{"compound": "Ti5Si3C", "space_group": "P63/mcm", "method": "r²SCAN", "superconducting gap parameter Δ [meV]": 0.47, "spread in the pairing gap Δ [%]": 50, "London penetration depth λL [nm]": 79, "SC coherence length (ξ) [nm]": 87, "electronic heat capacity coefficient renormalised by electron-phonon coupling [mJ/(K² mol of formula units)]": 19, "density of states at the Fermi level for both spins [per eV per atom]": 0.55}
{"compound": "Bi4InSe7", "space_group": "P-3m1", "method": "PBEsol+SOC", "superconducting gap parameter Δ [meV]": 4.2, "spread in the pairing gap Δ [%]": 47, "London penetration depth λL [nm]": 210, "SC coherence length (ξ) [nm]": 2.8, "electronic heat capacity coefficient renormalised by electron-phonon coupling [mJ/(K² mol of formula units)]": 86, "density of states at the Fermi level for both spins [per eV per atom]": 0.73}
{"compound": "CsGa7", "space_group": "R-3m", "method": "r²SCAN", "superconducting gap parameter Δ [meV]": 0.22, "spread in the pairing gap Δ [%]": 55, "London penetration depth λL [nm]": 97, "SC coherence length (ξ) [nm]": 310, "electronic heat capacity coefficient renormalised by electron-phonon coupling [mJ/(K² mol of formula units)]": 6.3, "density of states at the Fermi level for both spins [per eV per atom]": 0.21}
{"compound": "AuCu3-type ScIn3", "space_group": "Pm-3m", "method": "r²SCAN", "superconducting gap parameter Δ [meV]": 0.23, "spread in the pairing gap Δ [%]": 17, "London penetration depth λL [nm]": 39, "SC coherence length (ξ) [nm]": 460, "electronic heat capacity coefficient renormalised by electron-phonon coupling [mJ/(K² mol of formula units)]": 8.1, "density of states at the Fermi level for both spins [per eV per atom]": 0.55}
{"compound": "trigonal In2Te", "space_group": "P-3m1, trigonal", "method": "PBEsol+SOC", "superconducting gap parameter Δ [meV]": 0.17, "spread in the pairing gap Δ [%]": 27, "London penetration depth λL [nm]": 49, "SC coherence length (ξ) [nm]": 720, "electronic heat capacity coefficient renormalised by electron-phonon coupling [mJ/(K² mol of formula units)]": 3.7, "density of states at the Fermi level for both spins [per eV per atom]": 0.33}
{"compound": "MgRh6P4", "space_group": "P-6m2", "method": "r²SCAN", "superconducting gap parameter Δ [meV]": 0.18, "spread in the pairing gap Δ [%]": 50, "London penetration depth λL [nm]": 95, "SC coherence length (ξ) [nm]": 250, "electronic heat capacity coefficient renormalised by electron-phonon coupling [mJ/(K² mol of formula units)]": 14, "density of states at the Fermi level for both spins [per eV per atom]": 0.35}
{"compound": "CuAl2-type NiTa2", "method": "r²SCAN", "superconducting gap parameter Δ [meV]": 0.25, "spread in the pairing gap Δ [%]": 48, "London penetration depth λL [nm]": 62, "SC coherence length (ξ) [nm]": 180, "electronic heat capacity coefficient renormalised by electron-phonon coupling [mJ/(K² mol of formula units)]": 9.1, "density of states at the Fermi level for both spins [per eV per atom]": 0.83}
{"compound": "hexagonal Ga2InAu2", "space_group": "P6_3/mmc, hexagonal", "method": "PBEsol+SOC", "superconducting gap parameter Δ [meV]": 0.061, "London penetration depth λL [nm]": 39, "SC coherence length (ξ) [nm]": 2100, "electronic heat capacity coefficient renormalised by electron-phonon coupling [mJ/(K² mol of formula units)]": 6.2, "density of states at the Fermi level for both spins [per eV per atom]": 0.36, "plasma frequency [eV]": 6.1}
{"compound": "Cr3Si-type OsMo3", "method": "PBEsol+SOC", "superconducting gap parameter Δ [meV]": 2.8, "spread in the pairing gap Δ [%]": 26, "London penetration depth λL [nm]": 65, "SC coherence length (ξ) [nm]": 11, "electronic heat capacity coefficient renormalised by electron-phonon coupling [mJ/(K² mol of formula units)]": 22, "density of states at the Fermi level for both spins [per eV per atom]": 0.98}
{"compound": "tetragonal OsLaSi3", "space_group": "I4mm, tetragonal", "method": "PBEsol+SOC", "superconducting gap parameter Δ [meV]": 0.14, "spread in the pairing gap Δ [%]": 46, "London penetration depth λL [nm]": 61, "SC coherence length (ξ) [nm]": 530, "electronic heat capacity coefficient renormalised by electron-phonon coupling [mJ/(K² mol of formula units)]": 7.2, "density of states at the Fermi level for both spins [per eV per atom]": 0.42}
{"compound": "orthorhombic Ru2Y3Ge3", "space_group": "Cmcm, orthorhombic", "method": "r²SCAN", "superconducting gap parameter Δ [meV]": 0.020, "London penetration depth λL [nm]": 110, "SC coherence length (ξ) [nm]": 2300, "electronic heat capacity coefficient renormalised by electron-phonon coupling [mJ/(K² mol of formula units)]": 11, "density of states at the Fermi level for both spins [per eV per atom]": 0.41, "plasma frequency [eV]": 2.2}
{"compound": "cubic V7Ge", "space_group": "Pm-3, cubic", "method": "r²SCAN", "superconducting gap parameter Δ [meV]": 0.99, "spread in the pairing gap Δ [%]": 26, "London penetration depth λL [nm]": 91, "SC coherence length (ξ) [nm]": 25, "electronic heat capacity coefficient renormalised by electron-phonon coupling [mJ/(K² mol of formula units)]": 33, "density of states at the Fermi level for both spins [per eV per atom]": 1.05}
{"compound": "rhombohedral Mo2Nb3Ta2", "space_group": "R-3m, rhombohedral", "method": "r²SCAN", "superconducting gap parameter Δ [meV]": 0.58, "spread in the pairing gap Δ [%]": 44, "London penetration depth λL [nm]": 39, "SC coherence length (ξ) [nm]": 120, "electronic heat capacity coefficient renormalised by electron-phonon coupling [mJ/(K² mol of formula units)]": 26, "density of states at the Fermi level for both spins [per eV per atom]": 0.96}
{"compound": "tetragonal Zn4Ca", "space_group": "I4/mmm, tetragonal", "method": "r²SCAN", "superconducting gap parameter Δ [meV]": 0.20, "spread in the pairing gap Δ [%]": 23, "London penetration depth λL [nm]": 34, "SC coherence length (ξ) [nm]": 600, "electronic heat capacity coefficient renormalised by electron-phonon coupling [mJ/(K² mol of formula units)]": 8.7, "density of states at the Fermi level for both spins [per eV per atom]": 0.47}
{"compound": "cubic Rh3Y2La2", "space_group": "I2_13, cubic", "method": "r²SCAN", "superconducting gap parameter Δ [meV]": 0.19, "spread in the pairing gap Δ [%]": 20, "London penetration depth λL [nm]": 100, "SC coherence length (ξ) [nm]": 210, "electronic heat capacity coefficient renormalised by electron-phonon coupling [mJ/(K² mol of formula units)]": 15, "density of states at the Fermi level for both spins [per eV per atom]": 0.57}